Computed values

AFQMC on cohesion (with the RPA's size correction) run on cubic antiperovskite Ca3NSb finished: AFQMC cohesive energy = 3.81 eV per atom, ratio of the correlation contribution to the total cohesive energy = 43 %
AFQMC on cohesion (with the RPA's size correction) run on dolomite-type C2MgO6Sr finished: AFQMC cohesive energy = 5.83 eV per atom, ratio of the correlation contribution to the total cohesive energy = 33 %
AFQMC on cohesion (with the RPA's size correction) run on LiCaN (Pnma) finished: AFQMC cohesive energy = 3.49 eV per atom, ratio of the correlation contribution to the total cohesive energy = 49 %
AFQMC on cohesion (with the RPA's size correction) run on B2O5Si (C2) finished: AFQMC cohesive energy = 6.53 eV per atom, ratio of the correlation contribution to the total cohesive energy = 27 %